Simulation summary

crystal & symmetry & theory & bulk modulus [GPa] \\
\hline
scandium sesquitelluride & P21/m & r²SCAN+rVV10 & 38 \\
TiPd6Au & P4/mmm & r2SCAN & 185 \\
elpasolite Cs2NaSmCl6 & - & r²SCAN+rVV10 & 24 \\
LiInP & P-3m1 & PBEsol & 51 \\